Calculated properties

compound; space group; theory; result
La2Ni5Ga4; Fmmm; r²SCAN; cell volume (44 atoms) 739.2 Å³
zirconium indium selenide ZrInSe; P4/nmm; GGA-PBEsol; "unit cell volume 126.7 Å³; number of atoms in the cell 6"
LaCuOTe; P4/nmm; HSE06+D3; volume of the conventional unit cell (Z = 2) 154.5 Å³
HgCdSTe; R3m; GGA-PBE; conventional cell volume (hexagonal axes, 24 atoms) 754.3 Å³